{"compound": "barium palladium antimonide (Ba3Pd2Sb4)", "space_group": "No. 12", "method": "r2SCAN+rVV10", "Ba 5d partial density of states at the Fermi level per eV per Ba atom": 0.25, "Pd 4d partial density of states at the Fermi level per eV per Pd atom": 0.32, "Sb 5s partial density of states at the Fermi level per eV per Sb atom": 0.019, "Sb 5p partial density of states at the Fermi level per eV per Sb atom": 0.44}
{"compound": "intermetallic Ca11Pd4Ag9", "space_group": "No. 65", "method": "r²SCAN", "Ca 3d partial density of states at the Fermi level per eV per Ca atom": 0.37, "Pd 4d partial density of states at the Fermi level per eV per Pd atom": 0.072, "Ag 4d partial density of states at the Fermi level per eV per Ag atom": 0.026}